[PBEsol + spin-orbit coupling] hexagonal Sc3Sb2Te [P63/mmc]: energy below which phonons contribute half of the electrical resistivity at 77 K = 13 meV
[r2SCAN meta-GGA] orthorhombic TiGe2 [Cmcm]: energy below which phonons contribute half of the electrical resistivity at 77 K = 19 meV
[PBEsol + spin-orbit coupling] tetragonal Sr2Au3ZnGe4 [P-4m2]: energy below which phonons contribute half of the electrical resistivity at 77 K = 7.1 meV
[r2SCAN meta-GGA] PtGa [P213]: energy below which phonons contribute half of the electrical resistivity at 77 K = 9.5 meV
[PBEsol + spin-orbit coupling] Hf2InC MAX phase: energy below which phonons contribute half of the electrical resistivity at 77 K = 15 meV
[r2SCAN meta-GGA] tetragonal ZrAgSn2 [P4/nmm]: energy below which phonons contribute half of the electrical resistivity at 77 K = 13 meV
[r2SCAN meta-GGA] tetragonal LaPdSi [I41md]: energy below which phonons contribute half of the electrical resistivity at 77 K = 11 meV
[r2SCAN meta-GGA] orthorhombic Li2Nd2Si3 [Cmcm]: energy below which phonons contribute half of the electrical resistivity at 77 K = 14 meV